Computed values

Q: What does r2SCAN meta-GGA give for Co5PtS8 (F-43m) (at 300 K)?
A: The heat-carrier mean free path (median) is 82 nm, the median vg (heat carriers) is 2.6 km s⁻¹ and the median phonon lifetime (heat-carrying modes) is 25 ps.